First-principles data

With r²SCAN, we obtain for Nb2O(PO4)2 (space group Cmce) a unit cell volume (52 atoms) of 657.3 Å³. With WC, we obtain for TiNi5Sb (space group P4/mmm) a unit cell volume (Z = 1) of 92.14 Å³. Calculations on CuSnCl3 (space group Pm) with HSE yield a unit cell volume of 147.3 Å³ and a number of atoms in the cell of 5. With r²SCAN+rVV10, we obtain for CsRuNb2Te6 (space group P21/m) a unit cell volume (20 atoms) of 678.2 Å³. With HSE, we obtain for Ta3Pd (space group Pm-3n) a unit cell volume (Z = 2) of 137.7 Å³ and a volume per atom of 17.21 Å³. With GFN1-xTB (tight binding), we obtain for Pd (palladium) (space group Fm-3m) a unit cell volume (4 atoms) of 63.27 Å³. Calculations on MgCoB4 (space group Cmmm) with r²SCAN yield a unit cell volume of 201.4 Å³ and a number of formula units Z of 4. Calculations on TiWN2 (space group P-6m2) with GGA-PBE yield a unit cell volume (4 atoms) of 40.12 Å³ and a volume per atom of 10.03 Å³. With SevenNet-l3i5 (machine-learned potential), we obtain for zinc-blende gallium phosphide (space group F-43m) a unit cell volume (8 atoms) of 166.8 Å³. Calculations on ZnPdF6 (space group R-3) with HSE yield a unit cell volume (hexagonal axes, 24 atoms) of 306.2 Å³ and a volume per atom of 12.76 Å³. With MACE-MPA-0 (machine-learned potential), we obtain for HfSi (hafnium monosilicide) (space group Cmmm) a unit cell volume of 71.59 Å³ and a number of formula units Z of 2. Calculations on ReB2-type ruthenium diboride with PET-MAD-S 1.6 (machine-learned potential) yield a unit cell volume (Z = 2) of 53.42 Å³. With MACE-MPA-0 (machine-learned potential), we obtain for Ni4Zn (space group I4/m) a unit cell volume (10 atoms) of 113.5 Å³. With r²SCAN+rVV10, we obtain for BaNiF4 (barium nickel fluoride) (space group Cmc21) a unit cell volume (Z = 4) of 339.1 Å³. Calculations on YSc2InN4 (space group Imma) with SevenNet-l3i5 (machine-learned potential) yield a unit cell volume (32 atoms) of 409.4 Å³. Calculations on Al6PAs5 (space group Pm) with PET-OMat-S (machine-learned potential) yield a unit cell volume of 276.9 Å³, a number of formula units Z of 1 and a volume per atom of 23.07 Å³. Calculations on In2B2P3As (space group R3m) with GGA-PBEsol yield a unit cell volume (hexagonal axes) of 436.1 Å³ and a number of atoms in the cell of 24. Calculations on CuSc2B4O10 (space group P21/c) with r²SCAN yield a unit cell volume (Z = 2) of 285.3 Å³ and a volume per atom of 8.390 Å³. With rev-vdW-DF2, we obtain for CdBi2S4 (space group R-3m) a unit cell volume (hexagonal axes, Z = 3) of 512.5 Å³ and a volume per atom of 24.40 Å³. With r²SCAN, we obtain for ZrNbFe2Ir2Ga2 (space group P-4m2) a unit cell volume (Z = 1) of 116.5 Å³. With r²SCAN, we obtain for BaHoNi2O6 (space group R3) a unit cell volume (hexagonal axes, Z = 3) of 338.7 Å³. With r²SCAN, we obtain for LaOs2Ge2 (space group I4/mmm) a unit cell volume (10 atoms) of 188.9 Å³ and a volume per atom of 18.89 Å³. Calculations on LiIn2H6 (space group P321) with PET-OMat-S (machine-learned potential) yield a unit cell volume of 107.9 Å³ and a number of formula units Z of 1. With revTPSS, we obtain for CrRe4N3 (space group P-6m2) a unit cell volume of 84.24 Å³ and a number of atoms in the cell of 8.